Calculated properties

At the DFT-PBEsol level, ZnHg4SeTe4 [Imm2] shows a unit cell volume (20 atoms) of 641.3 Å³ and a volume per atom of 32.06 Å³.

At the PET-MAD-S 1.6 (machine-learned potential) level, Rb2LiGaF6 [Fm-3m] shows a unit cell volume of 543.6 Å³ and a number of atoms in the cell of 40.

According to DFT (r2SCAN), TlF3 [Pnma] has a unit cell volume (Z = 4) of 200.5 Å³.

According to hybrid DFT (HSE06), orthorhombic Au₃AsS₄ [Pmn2₁, No. 31] (remark: doubtful: it relaxed to a cell whose proportions differ from the given one's by over 8%) has a unit cell volume (Z = 2) of 458.1 Å³.